DFT results

1. scandium(III) telluride (P21/m): r2SCAN + spin-orbit coupling (remark: The undoped crystal's own electrons and holes change the coefficient by 10 μV/K or more up to 10¹⁸ per cm³ at 300 K, up to 10¹⁹ at 600 K and up to 10²⁰ at 900 K, and the second set's often at heavier doping and lower temperature too. Those values hang on the gap, and on giving electrons and holes the same relaxation time. r2SCAN usually makes a gap too narrow. HSE06 gives these bands a gap of 0.56 eV) S (undoped, third-best conducting axis, 300 K) 298 μV/K, S (undoped, third-best conducting axis, 600 K) 252 μV/K, S (undoped, third-best conducting axis, 900 K) 221 μV/K